Computed values

Compound & Space group & Theory & Result \\
\hline
hexagonal In2Ni4ZrSc & P-6m2 & DFT (r2SCAN) & free-carrier plasma energy without interband screening 4.22 eV; lowest of the three principal unscreened plasma energies 3.87 eV; energy of the lowest plasmon mode 13.29 eV; solar energy absorption of an opaque layer 44 %; fraction of daylight transmitted by a 10-nm-thick film 34 %; spectral width of the hyperbolic regime 0.00 eV \\
hexagonal IrMg2Ge & P63/mmc & DFT (r2SCAN) & free-carrier plasma energy without interband screening 5.08 eV; lowest of the three principal unscreened plasma energies 1.46 eV; energy of the lowest plasmon mode 17.32 eV; solar energy absorption of an opaque layer 48 %; spectral width of the hyperbolic regime 0.37 eV \\
tetragonal ZnCo2Nb2 & P4/mbm & DFT (r2SCAN) & free-carrier plasma energy without interband screening 2.73 eV; lowest of the three principal unscreened plasma energies 2.57 eV; energy of the lowest plasmon mode 16.67 eV; solar energy absorption of an opaque layer 42 %; fraction of daylight transmitted by a 10-nm-thick film 14 %; spectral width of the hyperbolic regime 0.00 eV \\